Computed values

Li6Pd2Si [R-3m], (10-11) surface plane by DFT (r2SCAN) => surface formation energy 0.90 J/m2
Hf6InSb [Pm-3], (110) surface by DFT (r2SCAN) => surface formation energy 1.70 J/m2
BiRu2O6 [P-31m], (10-11) surface plane by DFT (r2SCAN) => surface formation energy 0.83 J/m2
InVO4 [I41/amd], (301) surface by DFT (r2SCAN) => surface formation energy 0.74 J/m2
ErCoB [Pnma], (103) surface plane, ISPIN = 1 by DFT (r2SCAN) => surface formation energy 1.65 J/m2
Sr2TaN3 [C2/c], (001) surface, 12.5 Å film by DFT (PBEsol) => surface formation energy 0.94 J/m2
La2Pd4Ge3As [P4mm], (103) surface plane by DFT (r2SCAN) => surface formation energy 0.96 J/m2
Ca2Cu9Au [P-6m2], (11-22) surface by DFT (r2SCAN) => surface formation energy 1.25 J/m2
CsCoF6 [R-3m], (010) surface plane by DFT (r2SCAN) => surface formation energy 0.13 J/m2
orthorhombic perovskite lanthanum indate, (100) surface plane by DFT (r2SCAN) => surface formation energy 1.16 J/m2
La4Mg7Ge6 [C2/m], (001) surface plane, terminated by a half-occupied layer of Mg, with LaMg beneath by DFT (r2SCAN) => surface formation energy 0.92 J/m2
Nb3Se5Cl7 [P2_1/m], (001) surface plane, Se-terminated, with Nb, 2 Cl, 2 Cl and Cl beneath by r²SCAN+rVV10 => surface formation energy 0.18 J/m2
WSbI [P6_3mc], (11-20) surface plane by r²SCAN+rVV10 => surface formation energy 0.28 J/m2
Ba5Ni2Bi [I4/mcm], (112) surface plane by DFT (r2SCAN) => surface formation energy 0.34 J/m2
AcAgSe2 [P2_1/c], (11-1) surface plane by DFT (r2SCAN) => surface formation energy 0.49 J/m2
SrCeGd11Cu3O24 [P1], (01-1) surface plane by DFT (r2SCAN) (remark: may be polar) => surface formation energy 0.91 J/m2
La2CoO4 [I4/mmm], (001) surface plane by DFT (r2SCAN) => surface formation energy 1.01 J/m2
W17O47 [P2/m], (100) surface plane, O-terminated, with W, O, O and WO2 beneath by DFT (r2SCAN) => surface formation energy 0.86 J/m2
HoCu4Cd [F-43m], (100) surface plane, terminated by a half-occupied layer of Ho, with 2 Cu beneath by DFT (r2SCAN) => surface formation energy 1.65 J/m2
TbRu2P [Pnma], (111) surface plane by DFT (r2SCAN) (remark: perhaps lowered by a distortion) => surface formation energy 1.61 J/m2
Ti2MoFe [P4/mmm], (110) surface plane, 4.3 Å slab by optPBE-vdW (remark: doubtful: it includes the strain energy of another functional's geometry) => surface formation energy 2.36 J/m2
diniobium carbide [Pbcn], (111) surface plane by DFT (r2SCAN) => surface formation energy 2.75 J/m2
MgZrN2 [I4_1/amd], (101) surface plane, MgN-terminated, with ZrN beneath by DFT (r2SCAN) => surface formation energy 1.64 J/m2
CuNi3Sn2Sb [Cm], (010) surface, 6.0 Å film by DFT (PBEsol) => surface formation energy 1.38 J/m2